DFT results

a Ge2SeTe(0001) slab in R-3m, No. 166 (a half layer of Ge termination above Se and, on the other side, a half layer of Ge termination above Te) was studied in r2SCAN, where its azimuthally averaged mean surface stress (tensile > 0) equals -0.1 N/m.